Calculated properties

Compound & Symmetry & Functional & Result \\
\hline
tetragonal TiTaSi & P4/mbm, tetragonal & HSE03 & cell volume 187.6 Å³; number of formula units Z 4 \\
cubic ZnSn3O4 & Pm-3m, cubic & DFT-PBEsol & cell volume (Z = 1) 117.3 Å³ \\
orthorhombic Ba2Cs4Cl4IBr3 & Amm2, orthorhombic & MACE-MPA-0 (machine-learned potential) & cell volume 1358 Å³; number of formula units Z 2 \\
orthorhombic RbSb & P212121, orthorhombic & revPBE & cell volume 765.1 Å³; number of formula units Z 8 \\
Y2ZnS4 & Fd-3m & r2SCANh & cell volume (56 atoms) 1321 Å³ \\
triclinic Al16Zn8Li16Se39 & P1, triclinic & r2SCAN+rVV10 & cell volume 1804 Å³; number of formula units Z 1 \\
trigonal TaWS4 & P-3m1, trigonal & rev-vdW-DF2 & cell volume 225.1 Å³; number of atoms in the cell 12; volume per atom 18.76 Å³ \\
trigonal AuPt2La6 & P-31m, trigonal & BLYP & cell volume (9 atoms) 336.6 Å³ \\
monoclinic Ge2Si & C2/c, monoclinic & DFT-PBEsol & cell volume (Z = 8) 525.8 Å³; volume per atom 21.91 Å³ \\
half-Heusler PdZrGe & - & DFT-PBEsol & cell volume (12 atoms) 226.2 Å³; volume per atom 18.85 Å³ \\
tetragonal Cu8Mg & I4/mmm, tetragonal & PET-OMAD-S (machine-learned potential) & cell volume (Z = 2) 215.4 Å³; volume per atom 11.97 Å³ \\
tetragonal Ga4ZnAu3Sr2 & P-4m2, tetragonal & DFT-r2SCAN & cell volume 210.5 Å³; number of formula units Z 1 \\
trigonal Ni2Ir5Ge4 & P3m1, trigonal & DFT-r2SCAN & cell volume 159.6 Å³; number of atoms in the cell 11; volume per atom 14.51 Å³ \\
tetragonal HgMn3 & P-4m2, tetragonal & DFT-r2SCAN & cell volume 66.40 Å³; number of formula units Z 1 \\
Sr2Gd2O5 & R-3m & DFT-r2SCAN & cell volume (hexagonal axes) 420.7 Å³; number of formula units Z 3; volume per atom 15.58 Å³ \\
tetragonal Hf4CO3 & P4/mmm, tetragonal & DFT-PBEsol & cell volume (Z = 1) 93.72 Å³ \\
WMoS2Se2 & Pm & rev-vdW-DF2 & cell volume 115.0 Å³; number of atoms in the cell 6 \\
tetragonal AlZn2AgSe4 & I-42m, tetragonal & DFT (LDA) & cell volume (Z = 2) 368.7 Å³ \\
monoclinic NiY3O6 & P21/c, monoclinic & r2SCAN+U & cell volume (Z = 8) 1087 Å³ \\
hexagonal Cu5Ca & P6/mmm, hexagonal & DFT-r2SCAN & cell volume (Z = 1) 88.46 Å³ \\
cubic AuPdLi2 & Fm-3m, cubic & DFT-r2SCAN & cell volume 220.2 Å³; number of formula units Z 4 \\
L12 PdCu3 & Pm-3m, cubic & MEAM (force field) & cell volume 48.19 Å³; number of formula units Z 1; volume per atom 12.05 Å³ \\
monoclinic ScB3S6 & P21/c, monoclinic & r2SCAN+rVV10 & cell volume 766.8 Å³; number of atoms in the cell 40 \\
tetragonal AlYBi2O6 & P4/mmm, tetragonal & DFT-PBE & cell volume 136.4 Å³; number of formula units Z 1 \\